First-principles data

compound	space group	functional	result
huntite-type B₄ErFe₃O₁₂	R32	r2SCAN+U	volume of the unit cell (hexagonal axes, 60 atoms) 594.6 Å³; volume per atom 9.910 Å³
Fe₃Mn₂Ni₇	Pmmm	MACE-MPA-0 (machine-learned potential)	cell volume (Z = 1) 137.7 Å³
MgZn3O4	Cc	SevenNet-0+D3(BJ) (machine-learned potential)	unit cell volume 387.0 Å³; number of formula units Z 4
rock-salt BaS	Fm-3m	vdW-DF2	volume of the conventional unit cell 279.5 Å³; number of formula units Z 4
AlHTe	Pca21	HSE06 hybrid DFT	cell volume 327.1 Å³; number of formula units Z 4
BiCsF₆Rb₂	Pmmm	HSE06 hybrid DFT	unit cell volume (Z = 1) 207.9 Å³
Ni3In2Sb2	C2/m	PET-OMat-S (machine-learned potential)	volume of the conventional unit cell 255.2 Å³; number of formula units Z 2; volume per atom 18.23 Å³
alpha-CO	-	rev-vdW-DF2	conventional cell volume 168.4 Å³; number of atoms in the cell 8
Al₃O₆Ti	R3	MACE-MPA-0 (machine-learned potential)	unit cell volume (hexagonal axes) 275.1 Å³; number of formula units Z 3; volume per atom 9.171 Å³
CdCuO₄Pb₂	P4/mmm	DFT (PBE)	conventional cell volume 137.6 Å³; number of formula units Z 1; volume per atom 17.20 Å³
N₄Si₂Zr	P3₁	r2SCAN meta-GGA	volume of the unit cell (Z = 6) 508.2 Å³
F₄La₂Se	R3̄m	r2SCAN meta-GGA	unit cell volume (hexagonal axes, 21 atoms) 353.6 Å³
AlCu₂GaO₄	Pnnm	SevenNet-0 (machine-learned potential)	unit cell volume 172.6 Å³; number of formula units Z 2
Hf₂N₂O	I4/mmm	SevenNet-0 (machine-learned potential)	unit-cell volume 174.2 Å³; number of formula units Z 2
ZnO	R3m	optB86b-vdW	unit-cell volume (hexagonal axes) 289.8 Å³; number of atoms in the cell 24
Fe₆Y₁₂Zn	Im3̄	r2SCAN meta-GGA	unit cell volume 937.8 Å³; number of atoms in the cell 38; volume per atom 24.68 Å³